DFT results

According to HSE06, a tungsten-on-gallium substitution in InGaZnO4 glass (mean across sites) (remark: this method failed its lab check; a learned potential made the glass; only 3 of 6 sites gave a value) has an effective correlation energy U for charge state +2 of 0.45 eV.
At the RPA@r2SCAN level, the Mg-Pt-Cu-Ga compound MgPtCuGa in F-43m shows an E_form of -0.50 eV/atom.
At the HSE06+BSE level, strontium tantalum bismuth oxide (SrTaBiO6) in P312 shows an electron–hole binding energy of the lowest direct excitonic state of 0.635 eV, an energy of the lowest optically active exciton of 2.755 eV and a refractive index at 589 nm including excitonic effects of 2.323.
At the r²SCAN level, strontium plutonium nitride (Sr3PuN4) in Fmm2 shows an a-axis electron effective mass of 2.0 m₀, a c-axis electron effective mass of 2.9 m₀ and an effective electron mass in the b direction of 5.6 m₀.
According to r²SCAN, the Ca-Y-Cu compound CaY2Cu2 in P4/mbm has a 450 nm reflectance of 44 %, a 550 nm reflectance of 62 %, a 633 nm reflectance of 66 % and a 650 nm reflectance of 67 %.
According to r²SCAN, lutetium aluminum oxide (Lu3AlO6) in R-3 (absolute temperature 600 K) has a median mean free path (MFP) of heat-conducting phonons of 52 nm, a median group speed of heat-conducting phonon modes of 2.9 km s⁻¹ and a median lifetime of the phonons responsible for heat conduction of 15 ps.
At the r²SCAN level, strontium magnesium technetium oxide (Sr2MgTcO6) in Fm-3m shows a mean atomic spin moment of technetium including its induced spin density of 0.99 μ_B.
According to r2SCAN+rVV10 shifted to the HSE06 gap, rubidium magnesium bromide (Rb6MgBr8) in Fm-3m has a long-wavelength limit of the optical refractive index n∞ of 1.59, an ε_inf of 2.54, an optical constant n at 589 nm of 1.62, an Abbe number of 38, a direct-transition absorption onset at α = 1 × 10⁴ cm⁻¹ of 5.25 eV and a calculated optical absorption onset relative to Eg of 0.08 eV.
At the MS0 level, a lead substitutional on phosphorus (Pb_{P}) (site 1 of 2) in Ba1 Ge7 P12 in R-3 (1 of 24 replaced) (remark: doubtful: it includes the strain energy of another functional's geometry) shows a substitutional energy of 1.63 eV.
According to r2SCAN+U, Cd1 O14 P4 V2 in P-1 (absolute temperature 300 K) has a phonon thermal conductivity in the a direction inside one 100 nm grain of 2.1 W m⁻¹ K⁻¹, an intragrain lattice thermal conductivity along b for a grain size of 100 nm of 2.1 W m⁻¹ K⁻¹ and a κL along c in a single 100 nm grain of 1.7 W m⁻¹ K⁻¹.
At the LDA level, Al3 Ga1 N3 P1 in Amm2 (under 6 GPa) shows a V/N of 12.0 Å^3/atom.
According to r2SCAN+rVV10, C13H11Br2NO3S2 in P-1 has an E_form of -0.18 eV/atom.
At the r²SCAN level, GdZnAsO in P4/nmm (at 300 K) shows a κL of 6.1 W m⁻¹ K⁻¹, a kL (no isotope scattering) of 6.1 W m⁻¹ K⁻¹, a κL at 100 nm grain size of 4.3 W m⁻¹ K⁻¹, a lattice component of thermal diffusivity of 2.9 mm²/s, a volumetric specific heat at constant volume of 2.13 MJ/(m³ K) and a heat-capacity-weighted anharmonic linewidth (% of frequency) of 2.0.
At the r2SCAN+U+rVV10 level, indium titanium iodide (InTi2I6) in C2 shows an electron DOS mass mde of 5.7 m₀, a NC (300 K) of 3.4e+20 per cm³, an energy offset of the next same-spin conduction band of 0.03 eV, an energy separation to the opposite-spin conduction band minimum of 0.77 eV, an effective mass (holes) of 7.5 m₀ and a hole DOS mass mdh of 8.0 m₀.
According to r²SCAN, Cs1 N2 O6 Rb1 in C2/c has an E_form of -1.05 eV/atom.
According to HSE06, ScInTe3 in Cmc21 has a calculated bandgap of 1.16 eV.
According to MS2, a two-dimensional (2D) nanosheet of hafnium zirconium titanium selenide (HfZrTi2Se8) (in-plane uniaxial ε = +0.5%, ⊥ shortest lattice translation) has an EA of 5.33 eV.
According to HSE06, F6 K3 N1 O3 Si1 in P63/mmc has a calculated bandgap of 5.58 eV.
According to PET-OMAD-S (machine-learned potential), As2 Ge1 S2 Te2 in Imm2 has a V/N of 23.9 Å^3/atom.
According to r²SCAN, nickel chromium nitride (NiCrN2) in I-42d has an absorption cross section per unit volume of a small sphere in water from 400 to 700 nm of 16 μm²/μm³ and an absorption cross section per unit volume of a small sphere in water from 700 to 1350 nm of 6.2 μm²/μm³.
According to r2SCAN+rVV10, tetragonal Sn(110) on an orthorhombic Cu2SnTe3(010) substrate has an ideal work of separation of 0.736 J/m², a minimum interfacial distance of 2.56 Å and a junction contact potential of -0.000584 eV.
According to r²SCAN, N2 Si1 Ti4 in Cmcm has a total magnetic moment per atom of 0.00 μ_B/atom.
According to r²SCAN, the La-Ag-Al-Sn compound La3AgAl3Sn2 in P-62m has an average net Bader charge per La atom of 1.34 e, an average net Bader charge per Ag atom of -1.36 e, an average net Bader charge per Al atom of 0.10 e and an average net Bader charge per Sn atom of -1.48 e.
At the r²SCAN level, C1 N2 Ta1 V2 in Cm shows a V/N of 9.6 Å^3/atom.
According to GGA-PBEsol, a neutral P vacancy (next to 2 Al and 2 Ga) in Ga5Al3P2As6 in Pm (32-atom cell, from the pure elements) has a formation energy E_f of 3.32 eV.
According to HSE06, Bi2CrS4 in C2/m has a calculated bandgap of 0.77 eV.
At the r2SCAN+rVV10 level, Sb1 Se4 Ta1 in C2/m shows a shear elastic modulus of 23.4 GPa, an elastic modulus of 56.9 GPa, a Poisson ratio of 0.22, a density of 6.69 g/cc, a bulk modulus −V(∂P/∂V) of 26.9 GPa and an A^U of 3.6.
At the r²SCAN level, the Sc-Ag-Ga-Al compound Sc4AgGaAl2 in R-3m shows a 450 nm reflectance of 50 %, a 550 nm reflectance of 52 %, a 633 nm reflectance of 54 % and a 650 nm reflectance of 54 %.
At the r²SCAN level, Sc5IrCu4 in P4/mmm shows an absorption cross section per unit volume of a small sphere in water from 400 to 700 nm of 24 μm²/μm³ and an absorption cross section per unit volume of a small sphere in water from 700 to 1350 nm of 8.2 μm²/μm³.
At the r2SCAN+D3(BJ) level, yttrium gallium selenide (YGaSe3) in P3m1 (in the YInSe3 lattice) shows a mean nearest-neighbor separation of 2.567 Å and an average Ga-site bond length (4 nearest neighbors) of 2.522 Å.
At the r²SCAN level, cesium europium fluoride (Cs2EuF5) in C2/m shows a total magnetic moment per atom of 0.75 μ_B/atom.
At the HSE06 + SOC level, p-type carriers in magnesium vanadium oxide (Mg2V2O7) in C2/c (remark: The holes are so heavy that they may hop rather than move in bands, which the calculation assumes) shows a Seebeck coefficient S at T = 600 K and doping concentration 1e+18 cm⁻³ of 819 μV/K, a Seebeck coefficient S at T = 600 K and doping concentration 1e+19 cm⁻³ of 620 μV/K, a Seebeck coefficient S at T = 600 K and doping concentration 1e+20 cm⁻³ of 422 μV/K and a Seebeck coefficient S at T = 600 K and doping concentration 1e+21 cm⁻³ of 226 μV/K.